## NaAlO₂ in Pna2₁, holes
r2SCAN + spin-orbit coupling results
highest power factor normalised by the relaxation time at 300 K: 19 ×10¹⁰ W/(m K² s)
highest power factor normalised by the relaxation time at 600 K: 24 ×10¹⁰ W/(m K² s)
highest power factor normalised by the relaxation time at 900 K: 24 ×10¹⁰ W/(m K² s)

## NiIrSi in F4̄3m
DFT-PBEsol results
resistivity of a square wire of width 8 nm at 300 K: 14.8 uOhm cm

## InSnF₆ in Fm3̄m
DFT-r2SCAN results
compression modulus: 87 GPa

## cation-ordered orthorhombic ZnTiN₂
DFT-r2SCAN results
density ρ: 4.90 g/cm³
signed distance to the hull of all other phases (positive above): -57 meV per atom
cohesive energy of the solid: 5.00 eV/atom

## C11H11Br2N2Sb in P21/m
r2SCAN+rVV10 results
number of electrons in occupied 5s states per Sb atom: 1.8
occupied Sb 5s band center relative to the valence band maximum: -6.97 eV
number of electrons in occupied 5p states per Sb atom: 2.0
occupied Sb 5p band center relative to the valence band maximum: -2.66 eV
number of electrons in occupied 4p states per Br atom: 5.6
occupied Br 4p band center relative to the valence band maximum: -1.10 eV

## MnCrO₄ in C2/m
r2SCAN+U results
net magnetic moment μ: 0.0 Bohr magnetons per atom
experiment: Mn0.5Cr0.5O2 (alloy, orthorhombically distorted rutile, CaCl2 type, Pnnm): saturation moment per atom = 0.107 μB

## MnSbSe₂Br in Pnma
r2SCAN+rVV10 shifted to the HSE06 gap results
refractive index n (λ → ∞): 3.04
high-frequency relative permittivity: 9.27
RI at 589 nm: 3.56
long-wavelength Δn: 0.344
birefringence at 589 nm: 0.593
energy at which direct absorption first reaches 1 per micrometre: 2.36 eV

## YCuGa₄ in Cmcm
DFT-r2SCAN results
compression modulus: 86 GPa